First-principles data

orthorhombic TiTa2W [Immm] by r²SCAN → unit cell volume 137.4 Å³, number of formula units Z 2, volume per atom 17.17 Å³